{"compound": "TmAg2AsS4", "space_group": "P1, #1", "method": "r2SCAN+rVV10", "cell volume V [Å³]": 164.8, "number of atoms in the cell": 8}
{"compound": "Fe4Ni", "space_group": "C2/m, #12", "method": "GGA-PBEsol", "cell volume V [Å³]": 111.1, "number of atoms in the cell": 10, "volume per atom [Å³]": 11.11}